According to r2SCAN, EuO₄SrTi (space group I4mm) has a mh* (ab plane) of 20 mₑ.